## GaLi3Rb2O4 (Ibam)
r²SCAN results
nearest neighbours (Ga–O): 1.87 Å
nearest neighbours (Li–O): 1.96 Å
nearest neighbours (Rb–O): 3.10 Å

## Ir3Ni (Imm2)
r²SCAN results
nearest neighbours (Ir–Ir): 2.64 Å
nearest neighbours (Ni–Ir): 2.65 Å